compound & symmetry & functional & result \\
\hline
Pt₇YSb₂ & I4/mmm & DFT-r2SCAN & cell volume V 370.2 Å³; number of atoms in the cell 20 \\
Ba2ZrGeO6 & Fm-3m & DFT-PBEsol & cell volume V 522.8 Å³; number of formula units Z 4 \\
Ti2Ag & I4/mmm & AM05 & cell volume V (6 atoms) 99.61 Å³; volume per atom 16.60 Å³ \\
MoNaF₆ & Fm3̄m & DFT-r2SCAN & cell volume V (32 atoms) 566.0 Å³ \\